zircon-type YAsO4 by DD-r²SCANH with spin-orbit coupling => excess of the least direct gap over the band gap by DD-r2SCANH 0.00 eV
ordered Sc0.25Al0.75N (space group Cm, monoclinic) by DD-r²SCANH => excess of the least direct gap over the band gap by DD-r2SCANH 0.07 eV
rock-salt SrO (space group Fm-3m) by DD-r²SCANH with spin-orbit coupling => excess of the least direct gap over the band gap by DD-r2SCANH 0.08 eV